First-principles data

Crystal, Symmetry, System, Theory, Result
Th3SnB, Pm-3m, (110) surface, r2SCAN+rVV10, workfunction 2.62 eV
γ-TiAl, P4/mmm, -, PBE, average volume per atom 16.2 Å³/atom
europium ditelluride, "I4/mmm, No. 139", -, r2SCAN+rVV10, calculated band gap 0.00 eV
ScAuGe, "P6_3mc, No. 186", biaxially strained by -1% in the (0001) plane, PBE, calculated band gap 0.00 eV
Pr2CoCrO6, "P2_1/c, No. 14", -, r²SCAN, density 7.19 g cm⁻³; decomposition energy (negative if stable) -7 meV/atom
Pt2BeSi3, P-4m2, -, r²SCAN, ρ(300 K) 23.0 μΩ cm
Tl2Sr2(CO3)3, I213, -, r²SCAN, enthalpy of formation -1.97 eV per atom
SeBr2Cl2, "I-42m, No. 121", -, "an independent-particle absorption spectrum (r2SCAN+rVV10, shifted to HSE06's gap)", 589 nm birefringence 0.206; refractive index at a wavelength of 589 nm 2.50; calculated absorption onset offset E_onset − E_g 0.16 eV
Li2FeN2, "Ibam, No. 72", -, r²SCAN, density 3.21 g cm⁻³; decomposition energy (negative if stable) 37 meV/atom; cohesive energy per atom 3.91 eV per atom; electronic DOS g(E_F) 0.05 per eV per atom
PdCl3, C2/c, -, r2SCAN+rVV10, average volume per atom 22.0 Å³/atom
NiF3, P312, -, HSE06, calculated smallest direct gap 2.88 eV; density 4.53 g cm⁻³
Au2BiAlO4, "P-3m1, No. 164", -, vdW-DF-cx, directionally averaged hole effective mass (harmonic mean) 0.459 m_0
Cd2SeCl2, "I-4m2, No. 119", -, r2SCAN+rVV10, average volume per atom 27.2 Å³/atom
β-platinum(IV) oxide, "Pnnm, No. 58", -, r²SCAN, total magnetic moment per atom 0.00 μ_B/atom
Eu2BeZnSi2, Pmmn, -, the free ion's multiplets, effective magnetic moment of the free f ion at 300 K 7.9 μB
Fe5CoB2, "C2/m, No. 12", -, r²SCAN, highest magnetic moment on any atom 2.97 μB; magnetisation μ_0M 2.12 T; absolute DOS spin polarization at E_F 16 %; energy gain of the FM state over the most stable alternative spin configuration 52 meV per magnetic atom